DFT-r2SCAN gives the manganese iron silicide Mn3Fe2Si3 (P63/mcm) a volume of the conventional unit cell of 194.9 Å³, a number of formula units Z of 2 and a volume per atom of 12.18 Å³.

CHGNet 0.3.0 (machine-learned potential) gives zinc-blende GaP (F-43m) a unit cell volume (Z = 4) of 166.6 Å³ and a volume per atom of 20.82 Å³.

DFT-r2SCAN predicts that NaNO2 (Imm2) has a volume of the conventional unit cell of 103.8 Å³ and a number of formula units Z of 2.

r2SCAN+rVV10 gives the Ta-Co compound TaCo5 (Cmmm) a cell volume of 138.5 Å³ and a number of formula units Z of 2.

PET-OMat-S (machine-learned potential) predicts that the Co-Cu compound CoCu (P-3m1) has a conventional cell volume (12 atoms) of 136.8 Å³ and a volume per atom of 11.40 Å³.

DFT-PBEsol predicts that CaSO4 (calcium sulfate) (I41/amd) has a cell volume of 295.2 Å³ and a number of formula units Z of 4.

DFT-PBE predicts that diamond-cubic Ge (Fd-3m) has a volume of the unit cell of 192.6 Å³, a number of atoms in the cell of 8 and a volume per atom of 24.07 Å³.

WC gives the barium strontium hafnium oxide BaSrHf2O6 (Fm-3m) a cell volume V (40 atoms) of 568.4 Å³.

SevenNet-l3i5 (machine-learned potential) gives Cs2SiCl2F4 (I4/mmm) (remark: doubtful: it relaxed to a cell whose proportions differ from the given one's by over 8%) a conventional cell volume of 448.8 Å³, a number of formula units Z of 2 and a volume per atom of 24.94 Å³.

DFT-PBE gives A15 V3Ir (Pm-3n) a unit cell volume (Z = 2) of 109.4 Å³.

PET-OMat-S+D3(BJ) (machine-learned potential) gives F (fluorine) (I4/m) a volume of the conventional unit cell of 271.7 Å³ and a number of atoms in the cell of 16.

DFT-r2SCAN predicts that the W-Mo compound W3Mo13 (Amm2) has a volume of the conventional unit cell of 501.8 Å³ and a number of formula units Z of 2.

r2SCAN+D3(BJ)-ATM predicts that Na2PdO2 (Cmc21) has a volume of the conventional unit cell (Z = 4) of 253.8 Å³.

DFT-PBEsol gives the lithium manganese arsenide LiMnAs (P4/nmm) (remark: not the ground state) a unit cell volume (6 atoms) of 80.08 Å³ and a volume per atom of 13.35 Å³.

revTPSS gives HgZn5S5Se (P3m1) a cell volume of 250.1 Å³ and a number of formula units Z of 1.

r2SCAN+rVV10 gives BeCN2 (Pc) a unit cell volume (8 atoms) of 70.64 Å³ and a volume per atom of 8.830 Å³.